First-principles data

formula; symmetry; theory; energy relative to the ordered P21/m structure [meV atom⁻¹]
Sc3AlN4; C2/m; PET-OMAD-S (machine-learned potential); 13.13